{"compound": "NaInAl₂Te₄", "space_group": "#97", "method": "r2SCAN+rVV10", "net spin moment [Bohr magnetons per atom]": 0.00}